Computed values

[r2SCAN] Y5Ag4Au (space group P4/mmm): incompressibility = 76 GPa
[PET-MAD-S 1.6 (machine-learned potential)] Cs2WOBr3Cl2 (space group Fmm2): incompressibility = 10 GPa
[PBEsol] Au2AgCuIn (space group R3m): incompressibility = 124 GPa
[PBEsol] TaIr2Cu (space group I4/mmm): incompressibility = 291 GPa
[PBEsol] beta-rubidium silanide: incompressibility = 13 GPa
[r2SCAN+rVV10] CsAlCl4 (space group Pnma): incompressibility = 14 GPa
[PET-OMat-S (machine-learned potential)] Fe4Ni2AlGa (space group P-4m2), superlattice period 1 + 1: incompressibility = 167 GPa
[r2SCAN] Sr2Ga3Sn (space group Fmmm): incompressibility = 46 GPa
[r2SCAN] Ba2PtF6 (space group Cmce): incompressibility = 61 GPa
[r2SCAN] SrCaIr2Si2 (space group P4mm): incompressibility = 48 GPa
[r2SCAN] TaReSi (space group P-62m): incompressibility = 276 GPa
[r2SCAN] V4Ru3Rh (space group P4/mmm): incompressibility = 245 GPa